1. SnSi7 [P-43m]: DFT (r2SCAN) unit cell volume (8 atoms) 173.9 Å³